## CaIn2P2 [R-3m]
r2SCAN results
volume of the unit cell (hexagonal axes): 372.7 Å³
number of formula units Z: 3
volume per atom: 24.85 Å³

## ZrNbMoRu [F-43m]
PBEsol results
unit cell volume (Z = 4): 264.0 Å³
volume per atom: 16.50 Å³

## Nb6RuIr [Pm-3]
r2SCAN results
cell volume (8 atoms): 136.2 Å³

## beta-SrCN2 [R-3m]
r2SCAN+rVV10 results
unit cell volume (hexagonal axes, Z = 3): 203.6 Å³